[DFT-HSE06] GdNa₃Br₃Cl₃ (space group R3): computed energy band gap = 5.5 eV
[r²SCAN with HSE06 band edges] SnCuTb₃S₇ (space group P6₃), Cu on the Tb site (remark: 4f levels left out): (1−/2−) thermodynamic transition level above the valence band edge = 1.28 eV, (1−/2−) thermodynamic transition level below the conduction band edge = 1.28 eV, (2−/4−) thermodynamic transition level above the valence band edge = 2.41 eV, (2−/4−) thermodynamic transition level below the conduction band edge = 0.15 eV